compound  space group  method  remark  result
PtGeS  P213  HSE  -  volume of the conventional unit cell 202.6 Å³; number of formula units Z 4
FeSO4  Pnma  PBE+D3  D3 may have made this false  unit cell volume 286.3 Å³; number of formula units Z 4
ordered Mg$_{0.5}$Zn$_{0.5}$Se  No. 166  GGA-PBE  -  cell volume V (hexagonal axes, 12 atoms) 241.8 Å³
CuAu3Ga2Al2Te8  P2  r²SCAN  -  cell volume (Z = 1) 469.1 Å³
Mg2Ni3Zn  R-3m  r²SCAN  -  cell volume (hexagonal axes, Z = 3) 242.1 Å³
AgAl$_{2}$Cl$_{8}$  No. 12  r2SCAN+rVV10  -  conventional cell volume (22 atoms) 583.9 Å³; volume per atom 26.54 Å³
CdSiTe$_{3}$  No. 12  vdW-DF3-opt2  -  cell volume V 662.0 Å³; number of formula units Z 4; volume per atom 33.10 Å³
BaPdAs  No. 187  r2SCAN-L  -  volume of the conventional unit cell (Z = 1) 79.11 Å³
Au  Fm-3m  GGA-PBE  -  unit cell volume (4 atoms) 71.50 Å³
Ti$_{6}$PtAg  No. 200  GGA-PBEsol  -  unit cell volume 126.7 Å³; number of atoms in the cell 8
NaLi$_{2}$AcP$_{2}$  No. 164  GGA-PBEsol  -  unit-cell volume (Z = 1) 118.5 Å³; volume per atom 19.75 Å³
Ca$_{3}$Zn$_{2}$Ga$_{2}$  No. 71  r²SCAN  -  unit-cell volume 334.2 Å³; number of atoms in the cell 14
Sn3Ge3Si4  Imm2  GGA-PBEsol  -  cell volume 505.1 Å³; number of formula units Z 2
W$_{2}$Te$_{3}$S  No. 6  r2SCAN+rVV10  -  unit cell volume 291.0 Å³; number of formula units Z 2; volume per atom 24.25 Å³
Li$_{2}$AgI$_{3}$  No. 36  r2SCAN+rVV10  -  cell volume V 786.0 Å³; number of atoms in the cell 24
Li$_{2}$VSe$_{2}$  No. 115  GGA-PBE  -  conventional cell volume 107.3 Å³; number of atoms in the cell 5
PbZr$_{2}$O$_{6}$  No. 162  B3LYP  -  unit cell volume (Z = 1) 119.8 Å³
Zr3GeO8  R-3m  GGA-PBEsol  -  cell volume V (hexagonal axes) 375.5 Å³; number of atoms in the cell 36; volume per atom 10.43 Å³
LiYS$_{2}$  No. 166  r²SCAN  -  conventional cell volume (hexagonal axes) 244.8 Å³; number of formula units Z 3
CaAuGa  No. 12  GGA-PBEsol  -  unit cell volume 251.2 Å³; number of formula units Z 4
beta-Li2SO4  P21/c  r2SCAN+rVV10  -  unit cell volume 319.5 Å³; number of atoms in the cell 28; volume per atom 11.41 Å³
CuMnV$_{4}$O$_{12}$  No. 5  r2SCAN+U  -  unit-cell volume 484.2 Å³; number of atoms in the cell 36
Ag$_{2}$CoSiTe$_{4}$  No. 121  r²SCAN  -  unit-cell volume 467.9 Å³; number of atoms in the cell 16
V$_{8}$Pd  No. 139  r2SCAN+SOC  -  unit-cell volume 240.7 Å³; number of formula units Z 2; volume per atom 13.37 Å³
Hf$_{2}$ZrSiO$_{8}$  No. 65  GGA-PBEsol  -  unit cell volume 269.9 Å³; number of formula units Z 2
CuMg$_{2}$InSe$_{4}$  No. 8  r2SCAN+rVV10  -  unit cell volume 402.1 Å³; number of formula units Z 2
Sr$_{2}$ZnSbAs  No. 36  PET-OMat-S+D3(BJ) (machine-learned potential)  -  unit cell volume 582.2 Å³; number of atoms in the cell 20; volume per atom 29.11 Å³
BaPb$_{2}$  No. 62  r²SCAN  -  cell volume (Z = 8) 931.6 Å³
α-CdSO4  -  PET-OMATPES (a learned potential that was trained on r2SCAN), at its own relaxed structure and not DFT's  -  cell volume (Z = 2) 146.8 Å³
La$_{4}$Pt$_{4}$SbP$_{3}$  No. 44  r²SCAN  -  unit cell volume 537.3 Å³; number of formula units Z 2
TiSn$_{3}$SSe$_{7}$  No. 156  r2SCAN+D3(BJ)  -  volume of the unit cell 298.2 Å³; number of atoms in the cell 12
Al2SiS  I-42d  r²SCAN  -  cell volume V (16 atoms) 345.1 Å³; volume per atom 21.57 Å³